Compound; Symmetry; System; Functional; Remark; Result
triclinic C28H24O4S4; P-1, #2; -; DFT-HSE06; -; theoretical bandgap energy 3.90 eV
tetragonal CrMnFe2N (chromium manganese iron nitride); P4/mmm, #123; -; DFT-r2SCAN; -; "CIELAB lightness L* 76; CIELAB a* (+ red, − green) -1; colour coordinate b* 0.00; chroma in the CIE L*a*b* colour space 1"
C20H26N4O6; P-1; -; r2SCAN+rVV10; -; "n(C 2p) per atom summed over filled states 2.7; C 2p-band center vs. VBM (occupied states) -4.58 eV; n(H 1s) per atom summed over filled states 0.7; H 1s-band center vs. VBM (occupied states) -5.23 eV; n(O 2p) per atom summed over filled states 4.7; O 2p-band center vs. VBM (occupied states) -3.03 eV"
tetragonal PbZn4S3Se2; I4mm, #107; -; DFT-PBEsol; -; electronic DOS in a window of about ±0.2 eV centered on the Fermi energy 0.110 states/eV per atom
beta-Sr2GeN2; -; -; DFT-r2SCAN; -; "average net Bader charge per Sr atom 1.46 e; average net Bader charge per Ge atom 0.61 e; average net Bader charge per N atom -1.76 e"
trigonal Pt-Ir-Co compound Pt3Ir2Co5; P3m1, #156; -; DFT-PBEsol; -; "density 16.33 g/cm3; average distance from each atom to its closest neighbor 2.516 angstrom; a-axis lattice constant 2.654 angstrom; c lattice constant 21.08 angstrom; mean distance between the platinum site and the 12 closest atoms 2.709 angstrom"
cubic Ce-Mn-Ni compound CeMnNi4; F-43m, #216; -; DFT-r2SCAN; -; "Ce 5d PDOS at E_F (states/eV/Ce atom) 0.28; Ce 4f PDOS at E_F (states/eV/Ce atom) 0.75; Mn 3d PDOS at E_F (states/eV/Mn atom) 0.23; Ni 3d PDOS at E_F (states/eV/Ni atom) 0.26"
orthorhombic Ta-W compound Ta3W13; Amm2, #38; +2% uniaxial strain parallel to [010]; DFT-r2SCAN; -; "largest W–ligand distance in the first coordination shell 2.821 angstrom; average transverse strain -0.584 %"
orthorhombic Zn2Cd3In2S8 (zinc cadmium indium sulfide); F222, #22; -; DFT-r2SCAN; -; "relative permittivity ε_r (electronic contribution, averaged over directions) 5.492; mean long-wavelength refractive index 2.344"
orthorhombic AcPd2F8 (actinium palladium fluoride); Immm, #71; -; DFT-r2SCAN; -; "EFG V_zz (Ac) 12.6 ×10²¹ V/m²; Ac-site field-gradient asymmetry parameter 0.23"
P4/nmm LaOF(001) deposited on Pa-3 RuSe2(100); -; -; r2SCAN+rVV10; -; "work of separation (WoS) 1.23 J/m²; minimum distance across the interface d_min 2.18 angstrom; interface dipole potential step ΔV -0.400 eV"
trigonal NiCuSi2 (nickel copper silicide); P-3m1, #164; -; DFT-r2SCAN; -; "density 6.05 g/cm3; E_compound − E_competing phases 196 meV atom⁻¹; E_coh per atom 4.56 eV per atom; density of states at the Fermi level 0.38 per eV per atom"
rhombohedral AuInS2 (gold indium sulfide); R-3m, #166; +2% uniaxial deformation along [0001], cell otherwise fixed; DFT-r2SCAN; -; "elastic strain energy 7.157 meV atom⁻¹; uniaxial stress (tension positive) 4.757 GPa"
TaOF3; Cmcm; -; r2SCAN+rVV10; -; "C44 185 GPa; C55 29.3 GPa; C66 23.9 GPa"
cubic Co4Al3Ge (cobalt aluminum germanide); Im-3m, #229; -; DFT-r2SCAN; -; "density 7.04 g/cm3; E_compound − E_competing phases 20 meV atom⁻¹; E_coh per atom 4.60 eV per atom; density of states at the Fermi level 0.24 per eV per atom"
Ti3In5; P21/m; -; DFT-r2SCAN; -; "average volume of titanium atoms by Bader partitioning 14.1 Å³; average volume of indium atoms by Bader partitioning 24.1 Å³"
orthorhombic Mg-Zn-Ga compound Mg8ZnGa2; Immm, #71; -; DFT-r2SCAN; -; "magnitude of C_Q(Ga) 10.2 MHz; Ga NQR frequency ν_NQR (highest line) 5.68 MHz"
orthorhombic PrBS3; Pna21, #33; -; DFT-r2SCAN; -; "piezoelectric stress coefficient e_33 maximized over crystal orientation 0.34 C/m²; maximum longitudinal piezoelectric strain coefficient 5.3 pC/N; maximum shear piezoelectric coefficient d 9.8 pC/N; absolute value of the hydrostatic piezoelectric modulus d_h 2.2 pC/N; maximum longitudinal g coefficient 49.8 mV m/N; maximum piezoelectric coupling k² for the thickness mode 1.3 %"
ScPtZn3; P21/m; -; DFT-r2SCAN; -; "EFG V_zz (Sc) -3.28 ×10²¹ V/m²; Sc-site field-gradient asymmetry parameter 0.87; magnitude of C_Q(Sc) 17.4 MHz; Sc NQR frequency ν_NQR (highest line) 3.43 MHz"
triclinic Ca3Ga3N5 (calcium gallium nitride); P-1, #2; -; a photodiode's simulation (drift-diffusion, with HSE06's gap and AMSET on r2SCAN's bands); for evenly absorbed light, since the calculation absorbs none; "PD bandwidth 12.07 GHz; saturation photocurrent density 5570.8 A/cm²"
orthorhombic Zr-Rh-In compound Zr3Rh4In; Pmma, #51; -; DFT-r2SCAN; -; "n(In 5p) per atom summed over filled states 2.3; centroid of the occupied In 5p PDOS (E_F = 0) -3.48 eV"
monoclinic Ca3TeO6; P21/c, #14; -; DFT-r2SCAN; -; "rigidity modulus 68.8 GPa; Young's modulus 175 GPa; Poisson's coefficient ν 0.27; density 4.40 g/cm3; bulk modulus (K) 125 GPa; universal anisotropy factor A_U 0.22"
orthorhombic AgInSeS; I212121, #24; mobile holes (h⁺); HSE06 + spin-orbit coupling; -; peak relaxation-time-normalized power factor at 300 K with S at least 100 μV K⁻¹ in absolute value 8.1 ×10¹⁰ W/(m K² s)
monoclinic SrCu2F6 (strontium copper fluoride); C2/m, #12; -; SevenNet-0 (machine-learned potential); -; volume 15.2 Å³ per atom
orthorhombic BaSi2; -; Si vacancy defect, 4c site (0.41, 0.25, 0.59), most favorable growth conditions for this defect; r2SCAN with HSE06 band edges; -; formation energy (E_F = E_g/2) 0.95 eV
orthorhombic C2N2Se; Cmce, #64; -; HSE06+D3(BJ); -; theoretical minimum direct band gap 4.902 eV
PbIn2S4; Pnma; -; DFT-r2SCAN; -; "position of the strongest infrared absorption band 127 1/cm; I_IR of the strongest band 650 km/mol; sum of IR intensities 4514 km/mol; ω_LO,max 322 1/cm"
monoclinic NdAl3(BO3)4; C2/c, #15; T = 300 K; DFT-r2SCAN; -; "third-order anharmonic force in classically sampled thermal configurations as a percent of the harmonic force 12; four-phonon percentage of the total scattering rate of heat-carrying phonons 8; coherence contribution to lattice thermal conductivity in percent 10"
tetragonal CaAg2Ge (calcium silver germanide); P4/nmm, #129; -; DFT-r2SCAN; -; D(E_F) 0.065 per eV per atom
orthorhombic LiBaScSe3 (lithium barium scandium selenide); Cmcm, #63; -; DFT-r2SCAN; -; "hole effective mass along the c axis 0.26 m0; effective mass of holes in the a direction 0.90 m0; hole effective mass along the b axis 1.7 m0"
double perovskite Ca2GaTaO6; -; mobile holes (h⁺); r2SCAN + spin-orbit coupling; The holes are so heavy that they may hop rather than move in bands, which the calculation assumes; "thermopower S with 1e+18 carriers/cm³ at 600 K 869 μV K⁻¹; thermopower S with 1e+19 carriers/cm³ at 600 K 671 μV K⁻¹; thermopower S with 1e+20 carriers/cm³ at 600 K 473 μV K⁻¹; thermopower S with 1e+21 carriers/cm³ at 600 K 279 μV K⁻¹"
orthorhombic Y5Sb4S; Immm, #71; -; r2SCAN+rVV10; -; "EFG V_zz (S) -1.61 ×10²¹ V/m²; S-site field-gradient asymmetry parameter 0.36; magnitude of C_Q(S) 2.70 MHz; S NQR frequency ν_NQR (highest line) 1.38 MHz"